- TaSi3C4 (Amm2): r2SCAN meta-GGA formation energy per atom -0.04 eV atom⁻¹
- Ho7Rh3 (P6_3mc): r2SCAN meta-GGA formation energy per atom -0.68 eV atom⁻¹
- CuAu-ordered Ga2AsP: r2SCAN meta-GGA formation energy per atom -0.48 eV atom⁻¹
- Np2AmO6 (P-3m1): r2SCAN meta-GGA formation energy per atom -3.51 eV atom⁻¹